{"compound": "Rb2NaCoF6", "space_group": "Immm, no. 71", "method": "r2SCAN+U", "mean Bader basin volume (Rb) [Å³]": 23.2, "mean Bader basin volume (Na) [Å³]": 7.8, "mean Bader basin volume (Co) [Å³]": 7.1, "mean Bader basin volume (F) [Å³]": 14.5}
{"compound": "PaReAl2", "space_group": "P21/m, no. 11", "method": "r2SCAN", "mean Bader basin volume (Pa) [Å³]": 21.8, "mean Bader basin volume (Re) [Å³]": 31.3, "mean Bader basin volume (Al) [Å³]": 10.9}
{"compound": "YAgPo2", "space_group": "P-421m, no. 113", "method": "r2SCAN+rVV10", "mean Bader basin volume (Y) [Å³]": 17.0, "mean Bader basin volume (Ag) [Å³]": 24.7, "mean Bader basin volume (Po) [Å³]": 41.6}
{"compound": "Cs2EuP4O12", "space_group": "I-4", "method": "r2SCAN", "mean Bader basin volume (Cs) [Å³]": 32.9, "mean Bader basin volume (Eu) [Å³]": 19.1, "mean Bader basin volume (P) [Å³]": 3.0, "mean Bader basin volume (O) [Å³]": 16.8}